Simulation summary

The complex formed by the H interstitial and a substitutional Zn impurity at the Al site in 2H-aluminum nitride was studied in DFT-r2SCAN, where its binding energy (positive if they attract) (Zn_Al(0) + H_i(+1) → Zn_Al–H_i(+1)) equals 0.64 eV, its binding energy (positive if they attract) (Zn_Al(-1) + H_i(+1) → Zn_Al–H_i(0)) equals 1.34 eV and its binding energy (positive if they attract) (Zn_Al(-1) + H_i(-1) → Zn_Al–H_i(-2)) equals -0.39 eV.

The complex formed by a substitutional Al impurity at the Si site and a substitutional Al impurity at the Si site in β-silicon nitride in P63/m, hexagonal was studied in DFT-r2SCAN, where its binding energy (positive if they attract) (Al_Si(-1) + Al_Si(0) → Al_Si–Al_Si(-1)) equals 0.16 eV and its binding energy (positive if they attract) (Al_Si(-1) + Al_Si(-1) → Al_Si–Al_Si(-2)) equals -0.73 eV.

F on O's site next to a vacancy of Si in HfSiO4 in I41/amd was studied in DFT-HSE06 (remark: F_O–v_Si can rearrange into a lower defect; the host may rearrange around F_O(-1); v_Si(-4) may not be converged; v_Si can rearrange into a lower defect), where its binding energy (positive if they attract) (Fermi level at the conduction band's bottom) equals -0.11 eV.

The complex formed by the H interstitial and a vacant Ga site in IGZO in P2/m, monoclinic (ordered arrangement of the alloy atoms) was studied in PBE0 (remark: the host may rearrange around v_Ga–H_i(+1); the host may rearrange around v_Ga(0); v_Ga can rearrange into a lower defect), where its binding energy (positive if they attract) (v_Ga(0) + H_i(+1) → v_Ga–H_i(+1)) equals 1.64 eV.

S on N's site next to a vacancy of B in BN in F-43m was studied in DFT-HSE06 (remark: v_B(-3) may not be converged), where its binding energy (positive if they attract) (S_N(+1) + v_B(-3) → S_N–v_B(-2)) equals 4.39 eV.

The complex formed by a substitutional N impurity at the O site and a substitutional Al impurity at the Hf site in monoclinic hafnium oxide in P21/c, monoclinic was studied in DFT-HSE06 (remark: Al_Hf–N_O(+4) has rearranged away from the named sites; the host may rearrange around Al_Hf(+1); the host may rearrange around N_O(+6); N_O(+6) may not be converged), where its binding energy (positive if they attract) (Fermi level at the host's own trapped hole's level) equals 2.33 eV.

Mg on Hf's site next to Ti on Hf's site in HfZrO4 in Pc (an ordered alloy) was studied in DFT-HSE06 (remark: the host may rearrange around Mg_Hf(0)), where its binding energy (positive if they attract) (between neutral defects) equals 0.37 eV.

Within DFT-HSE06, Cl on Te's site next to In on Cd's site in zinc-blende CdTe in F-43m is found to have a binding energy (positive if they attract) (Fermi level at the valence band's top) of -0.43 eV, a binding energy (positive if they attract) (Fermi level at mid-gap) of -0.43 eV, a binding energy (positive if they attract) (Fermi level at the conduction band's bottom) of 0.63 eV and a binding energy (positive if they attract) (between neutral defects) of 0.63 eV.

Within DFT-HSE06, the complex formed by a substitutional Mg impurity at the Zr site and a substitutional Ge impurity at the Zr site in monoclinic zirconia in P21/c, monoclinic is found to have a binding energy (positive if they attract) (Ge_Zr(0) + Mg_Zr(-2) → Ge_Zr–Mg_Zr(-2)) of 0.23 eV and a binding energy (positive if they attract) (Ge_Zr(-2) + Mg_Zr(-2) → Ge_Zr–Mg_Zr(-4)) of -0.37 eV.

Sb on Ge's site next to Sb on Ge's site in rutile GeO2 in P42/mnm was studied in DFT-r2SCAN, where its binding energy (positive if they attract) (Sb_Ge(+1) + Sb_Ge(+1) → Sb_Ge–Sb_Ge(+2)) equals -0.41 eV.

The complex formed by a vacant O site and a substitutional F impurity at the O site in theta-alumina in C2/m, monoclinic was studied in DFT-HSE06, where its binding energy (positive if they attract) (F_O(+1) + v_O(+2) → F_O–v_O(+3)) equals -0.73 eV, its binding energy (positive if they attract) (F_O(+1) + v_O(0) → F_O–v_O(+1)) equals 0.25 eV, its binding energy (positive if they attract) (F_O(0) + v_O(0) → F_O–v_O(0)) equals 0.83 eV and its binding energy (positive if they attract) (F_O(-1) + v_O(0) → F_O–v_O(-1)) equals 0.74 eV.

The complex formed by a substitutional Mn impurity at the Ga site and a substitutional Al impurity at the Ga site in wurtzite gallium nitride was studied in DFT-HSE06, where its binding energy (positive if they attract) (Fermi level at the valence band's top) equals -0.04 eV, its binding energy (positive if they attract) (Fermi level at mid-gap) equals 0.04 eV, its binding energy (positive if they attract) (Fermi level at the conduction band's bottom) equals 0.04 eV and its binding energy (positive if they attract) (between neutral defects) equals 0.04 eV.

The complex formed by a vacant Sn site and a substitutional Nb impurity at the Sn site in cassiterite (tin dioxide) was studied in PBE0 (remark: the host may rearrange around Nb_Sn–v_Sn(0); Nb_Sn–v_Sn can rearrange into a lower defect; the host may rearrange around v_Sn(-1); v_Sn can rearrange into a lower defect), where its binding energy (positive if they attract) (Nb_Sn(+1) + v_Sn(-1) → Nb_Sn–v_Sn(0)) equals 2.26 eV.

The complex formed by a substitutional Mg impurity at the Si site and a substitutional As impurity at the Si site in α-quartz silica was studied in DFT-HSE06 (remark: As_Si–Mg_Si(-3) has rearranged away from the named sites; the host may rearrange around As_Si–Mg_Si(-3); As_Si–Mg_Si(-3) may not be converged), where its binding energy (positive if they attract) (As_Si(-1) + Mg_Si(-2) → As_Si–Mg_Si(-3)) equals -1.46 eV.

N on Si's site next to interstitial H in diamond cubic Si in Fd-3m was studied in DFT-r2SCAN, where its binding energy (positive if they attract) (N_Si(-1) + H_i(+1) → N_Si–H_i(0)) equals 2.33 eV.

Within PBE0, the complex formed by a substitutional Ti impurity at the In site and a substitutional N impurity at the O site in c-indium oxide is found to have a binding energy (positive if they attract) (N_O(+2) + Ti_In(+1) → N_O–Ti_In(+3)) of 0.28 eV, a binding energy (positive if they attract) (N_O(+1) + Ti_In(+1) → N_O–Ti_In(+2)) of 0.72 eV and a binding energy (positive if they attract) (N_O(-1) + Ti_In(+1) → N_O–Ti_In(0)) of 0.53 eV.

The complex formed by a vacant Ga site and a substitutional Sn impurity at the In site in CuAu-I ordered In0.5Ga0.5As (ordered arrangement of the alloy atoms) was studied in DFT-HSE06 (remark: Sn_In–v_Ga can rearrange into a lower defect; v_Ga can rearrange into a lower defect), where its binding energy (positive if they attract) (Fermi level at the valence band's top) equals 0.28 eV, its binding energy (positive if they attract) (Fermi level at mid-gap) equals 0.59 eV, its binding energy (positive if they attract) (Fermi level at the conduction band's bottom) equals 0.82 eV and its binding energy (positive if they attract) (between neutral defects) equals 0.91 eV.

Within DFT-HSE06, the complex formed by a substitutional Y impurity at the La site and a substitutional Hf impurity at the La site in hexagonal lanthanum oxide in P-3m1, trigonal is found to have a binding energy (positive if they attract) (Fermi level at the host's own trapped hole's level) of 0.03 eV and a binding energy (positive if they attract) (Fermi level at mid-gap) of 0.17 eV.

The complex formed by the H interstitial and a vacant Al site in rhombohedral perovskite lanthanum aluminate was studied in PBE0 (remark: a level of v_Al–H_i may be missing), where its binding energy (positive if they attract) (v_Al(-3) + H_i(+1) → v_Al–H_i(-2)) equals 2.23 eV.

Within DFT-HSE06, the complex formed by a substitutional Fe impurity at the Ga site and a substitutional Ca impurity at the Ga site in beta-gallium oxide is found to have a binding energy (positive if they attract) (Fermi level at the host's own trapped hole's level) of 0.36 eV, a binding energy (positive if they attract) (Fermi level at mid-gap) of 0.07 eV, a binding energy (positive if they attract) (Fermi level at the conduction band's bottom) of -0.32 eV and a binding energy (positive if they attract) (between neutral defects) of 0.60 eV.

The complex formed by the H interstitial and a substitutional B impurity at the Si site in disilicon dinitride oxide in Cmc21, orthorhombic was studied in DFT-HSE06, where its binding energy (positive if they attract) (B_Si(0) + H_i(+1) → B_Si–H_i(+1)) equals 0.62 eV and its binding energy (positive if they attract) (B_Si(-1) + H_i(+1) → B_Si–H_i(0)) equals 1.57 eV.

Within DFT-r2SCAN, the complex formed by the Li interstitial and a substitutional Be impurity at the Ga site in cubic gallium arsenide is found to have a binding energy (positive if they attract) (Be_Ga(-1) + Li_i(+1) → Be_Ga–Li_i(0)) of 0.31 eV.

Within DFT-r2SCAN, the complex formed by the O interstitial and a substitutional S impurity at the C site in 4H-silicon carbide in P63mc, hexagonal is found to have a binding energy (positive if they attract) (S_C(+2) + O_i(-2) → S_C–O_i(0)) of 2.01 eV.

Within DFT-HSE06, Ti on Mo's site next to a vacancy of S in 2H-MoS2 in P63/mmc is found to have a binding energy (positive if they attract) (Fermi level at the valence band's top) of 0.41 eV, a binding energy (positive if they attract) (Fermi level at mid-gap) of 0.28 eV, a binding energy (positive if they attract) (Fermi level at the conduction band's bottom) of -0.41 eV and a binding energy (positive if they attract) (between neutral defects) of 0.41 eV.

Within DFT-HSE06, F on O's site next to interstitial H in cubic Sc2O3 in Ia-3 is found to have a binding energy (positive if they attract) (Fermi level at the host's own trapped hole's level) of -0.17 eV, a binding energy (positive if they attract) (Fermi level at mid-gap) of -0.17 eV, a binding energy (positive if they attract) (Fermi level at the conduction band's bottom) of -0.04 eV and a binding energy (positive if they attract) (between neutral defects) of 3.52 eV.